Calculations on Bi at infinite dilution in B20 CoSi with r2SCAN yield a solution enthalpy ΔH<sub>sol</sub> of bismuth of 4.12 eV, a Bi dissolution enthalpy under solute-saturated conditions of 4.12 eV and a ΔV<sub>rel</sub>(Bi) of 14.0 Å³.